Computed values

formula; space group; functional; remark; electron-phonon contribution to the band gap temperature coefficient at 300 K (fixed lattice) [meV/K]; electron-phonon zero-point renormalization of the band gap (fixed lattice) [meV]; electron-phonon renormalization of the band gap at 300 K (fixed lattice) [meV]
monoclinic IrSiS; P2₁/c; r2SCAN; -; -0.41; -91; -166
NaSmTe2; R-3m; r2SCAN; 4f levels left out; -0.30; -70; -133
monoclinic ordered Sc₀.₂₅Al₀.₇₅N; Cm; r2SCAN; -; -0.70; -456; -570
orthorhombic Sc₂TeSe₂; Immm; r2SCAN; -; -0.12; -54; -74